| Crystal | Space group | Theory | Result |
|---|---|---|---|
| CaAg$_{2}$GeS$_{4}$ | I222, orthorhombic | r2SCAN | volume of the conventional unit cell (16 atoms) 349.9 Å³ |
| Ta$_{3}$VPt$_{8}$Ni$_{4}$ | I222, orthorhombic | PBEsol | volume of the conventional unit cell 450.8 Å³; number of formula units Z 2 |
| WP2 | Cmc21 | PBEsol | volume of the conventional unit cell 174.2 Å³; number of atoms in the cell 12; volume per atom 14.52 Å³ |
| Ba3Mg3Sb4 | I-43d | r2SCAN+rVV10 | volume of the conventional unit cell 1274 Å³; number of formula units Z 4 |
| BeO | P6$_{3}$/m, hexagonal | Tersoff (force field) | volume of the conventional unit cell 112.4 Å³; number of formula units Z 6; volume per atom 9.370 Å³ |
| Th$_{4}$AsP$_{3}$Te$_{4}$ | I-42m, tetragonal | SevenNet-l3i5 (machine-learned potential) | volume of the conventional unit cell 640.7 Å³; number of formula units Z 2; volume per atom 26.69 Å³ |
| B2 KBr | - | LDA | volume of the conventional unit cell 56.23 Å³; number of atoms in the cell 2 |
| Ba$_{2}$Pd$_{7}$Hg$_{3}$O$_{14}$ | C2/m, monoclinic | PBE | volume of the conventional unit cell (Z = 2) 760.9 Å³ |
| MnSe2 | Cmce | r2SCAN+rVV10 | volume of the conventional unit cell (Z = 4) 256.9 Å³; volume per atom 21.41 Å³ |
| fluorite CdF$_{2}$ | - | LDA | volume of the conventional unit cell (12 atoms) 148.6 Å³ |
| MnGaSi | I4/mmm, tetragonal | r2SCAN | volume of the conventional unit cell (12 atoms) 169.2 Å³ |
| BiSc3O6 | Pbcm | r2SCAN+rVV10 | volume of the conventional unit cell (40 atoms) 505.6 Å³ |
| K$_{2}$Se$_{5}$S$_{4}$ | P1, triclinic | r2SCAN+rVV10 | volume of the conventional unit cell (Z = 1) 318.7 Å³; volume per atom 28.97 Å³ |
| Cs$_{2}$HfF$_{6}$ | P-3m1, trigonal | PET-OMat-S (machine-learned potential) | volume of the conventional unit cell (Z = 1) 187.4 Å³ |
| SrCaCd2 | Fm-3m | PBE | volume of the conventional unit cell (16 atoms) 497.3 Å³; volume per atom 31.08 Å³ |
| In$_{2}$Ga$_{3}$AlSb$_{6}$ | P3m1, trigonal | MS1 | volume of the conventional unit cell (Z = 1) 374.6 Å³; volume per atom 31.21 Å³ |
| ZrTa5CN5 | P3m1 | PET-MAD-S 1.6 (machine-learned potential) | volume of the conventional unit cell (12 atoms) 131.2 Å³ |
| ordered Ge$_{0.3125}$Si$_{0.6875}$ | P1, triclinic | r2SCAN | volume of the conventional unit cell (32 atoms) 668.5 Å³ |
| In$_{6}$P$_{3}$As$_{2}$Sb | P-4m2, tetragonal | PET-OMAD-S (machine-learned potential) | volume of the conventional unit cell 332.8 Å³; number of atoms in the cell 12; volume per atom 27.73 Å³ |
| Ba$_{2}$GaSe$_{4}$ | P2$_{1}$/m, monoclinic | r2SCAN+rVV10 | volume of the conventional unit cell (Z = 2) 416.1 Å³ |
| Ir$_{3}$PtBe$_{4}$ | Im-3m, cubic | r2SCAN | volume of the conventional unit cell 174.4 Å³; number of formula units Z 2 |
| ScSb | P6$_{3}$/mmc, hexagonal | r2SCAN+rVV10 | volume of the conventional unit cell 103.3 Å³; number of formula units Z 2 |
| Ir$_{2}$ZnGa | I4/mmm, tetragonal | SevenNet-l3i5 (machine-learned potential) | volume of the conventional unit cell (Z = 2) 112.6 Å³ |
| AuAt | F-43m | LAK | volume of the conventional unit cell 312.7 Å³; number of atoms in the cell 8 |